Simulation summary

- intermetallic TaNb2Mo2W [C2/m]: r²SCAN cell volume (Z = 4) 401.2 Å³
- Hf3Ta2Ga3H [P63/mcm]: r²SCAN unit cell volume (18 atoms) 292.3 Å³
- TiMo2Si2C5 [R3m]: r²SCAN unit cell volume (hexagonal axes) 353.8 Å³, number of atoms in the cell 30, volume per atom 11.79 Å³
- GeSiO4 [I-4]: r²SCAN cell volume V 183.1 Å³, number of atoms in the cell 12
- hafnium zirconium titanium oxide HfZrTi2O8 [P422]: PET-OMat-S (machine-learned potential) unit cell volume 128.1 Å³, number of atoms in the cell 12
- tantalum aluminum carbide Ta2Al3C4 [P6_3/mmc]: MACE-MPA-0 (machine-learned potential) volume of the unit cell 202.8 Å³, number of formula units Z 2
- intermetallic Pt2Au13 [P-1]: r²SCAN unit cell volume 257.9 Å³, number of atoms in the cell 15, volume per atom 17.19 Å³
- YAgIn [Pnma]: r²SCAN volume of the conventional unit cell 282.6 Å³, number of formula units Z 4
- Pd4Cu [I4/mmm]: r²SCAN unit-cell volume (Z = 2) 142.8 Å³
- tungsten platinum sulfide WPt3S8 [P-3m1]: rev-vdW-DF2 unit cell volume (12 atoms) 227.0 Å³
- hafnium titanium nitride HfTi3N4 [Pm-3m]: PET-OMAD-S (machine-learned potential) unit cell volume 79.22 Å³, number of formula units Z 1
- Ba5NiBi2 [Pnnm]: r²SCAN+rVV10 unit-cell volume 1332 Å³, number of atoms in the cell 32, volume per atom 41.61 Å³
- ZrSnS2Te2 [C2/m]: rev-vdW-DF2 unit cell volume 311.7 Å³, number of atoms in the cell 12
- intermetallic Hf4Ni3Cu [Pmm2]: r²SCAN conventional cell volume (Z = 1) 129.9 Å³
- hafnium zirconium oxide Hf3ZrO8 [P-1]: GGA-PBEsol unit-cell volume (24 atoms) 233.7 Å³
- sodium europium bismuth oxide NaEu2BiO6 [R3]: r²SCAN+rVV10 unit cell volume (hexagonal axes) 434.7 Å³, number of atoms in the cell 30
- Al4N3P [P3m1]: DFT-LDA cell volume (Z = 1) 97.68 Å³
- RhCuO3 [C2/m]: GGA-PBEsol unit cell volume 215.8 Å³, number of atoms in the cell 20
- Ti10O13N3 [Cm]: r²SCAN unit cell volume 555.4 Å³, number of formula units Z 2
- intermetallic CsRbCd2Bi2 [P4mm]: r²SCAN+SOC volume of the unit cell 230.9 Å³, number of formula units Z 1
- m-lithium manganese(III) oxide: HSE cell volume (Z = 2) 73.60 Å³
- Cu(OH)Br [P-1]: r²SCAN+rVV10 conventional cell volume 118.0 Å³, number of formula units Z 2, volume per atom 14.75 Å³
- strontium niobium tin oxide Sr3Nb2SnO9 [P4/mmm]: GGA-PBE volume of the conventional unit cell 204.4 Å³, number of formula units Z 1
- intermetallic Sc2Al3Ga [R-3m]: PET-OMAD-S (machine-learned potential) unit cell volume (hexagonal axes) 313.7 Å³, number of formula units Z 3, volume per atom 17.43 Å³